First-principles data

MgRuCuZn (Pmmm) / PBEsol / conventional cell volume: 54.02 Å³ / number of formula units Z: 1
CaMg2Cu2 (I4/mmm) / PBEsol / conventional cell volume: 200.6 Å³ / number of formula units Z: 2 / volume per atom: 20.06 Å³
cinnabar HgTe (P3121) / optB88-vdW / conventional cell volume (6 atoms): 198.3 Å³
γ-Ge3N4 / MS2 / conventional cell volume: 549.9 Å³ / number of atoms in the cell: 56
yellow-phase CsPbI3 / B3LYP / conventional cell volume: 1033 Å³ / number of formula units Z: 4
SnSe5 (C2/m) / r2SCAN+rVV10 / conventional cell volume: 304.0 Å³ / number of atoms in the cell: 12
FeNiSb6 (C2/m) / r2SCAN / conventional cell volume (32 atoms): 753.0 Å³
Ag2HgSnSe4 (I-42m) / PBEsol / conventional cell volume: 437.5 Å³ / number of formula units Z: 2
Be2GeSiN4 (I-4) / r2SCAN / conventional cell volume: 140.0 Å³ / number of atoms in the cell: 16
Cs2Tl3I5 (C2/m) / HSE06 / conventional cell volume: 1031 Å³ / number of atoms in the cell: 20
ScInGa2O6 (P-3m1) / SevenNet-l3i5+D3(BJ) (machine-learned potential) / conventional cell volume: 114.4 Å³ / number of atoms in the cell: 10
Cd3Be2Se4Te (Imm2) / r2SCAN+D3(BJ)-ATM+SOC / conventional cell volume: 482.5 Å³ / number of atoms in the cell: 20
Mo2Rh (I4/mmm) / r2SCAN / conventional cell volume (6 atoms): 89.76 Å³
BaTiS3 (Amm2) / PBE / conventional cell volume: 230.4 Å³ / number of atoms in the cell: 10 / volume per atom: 23.04 Å³
InGaNSb (Pmc21) / r2SCAN / conventional cell volume: 169.7 Å³ / number of formula units Z: 2
InGa3PSb3 (R3m) / PET-OMAD-S (machine-learned potential) / conventional cell volume (hexagonal axes): 662.7 Å³ / number of formula units Z: 3
HfIrCuAl (F-43m) / r2SCAN / conventional cell volume (Z = 4): 244.4 Å³
MgRh2In (Fm-3m) / PET-OMAD-S (machine-learned potential) / conventional cell volume (16 atoms): 246.9 Å³ / volume per atom: 15.43 Å³
Si2CO6 (C2) / PBE / conventional cell volume (Z = 2): 192.5 Å³ / volume per atom: 10.69 Å³
AgCuHgSnS4 (I-4) / HSE06 / conventional cell volume: 370.2 Å³ / number of atoms in the cell: 16
InGaSe2 (P63mc) / r2SCAN+rVV10 / conventional cell volume: 215.8 Å³ / number of formula units Z: 2
CaCu2O3 (Pmmn) / LDA+U / conventional cell volume: 136.5 Å³ / number of formula units Z: 2
YPd4Ag (F-43m) / optB86b-vdW / conventional cell volume (Z = 4): 416.6 Å³
Li2Be2AsSb (P-6m2) / PBE+D3(BJ) / conventional cell volume: 96.75 Å³ / number of atoms in the cell: 6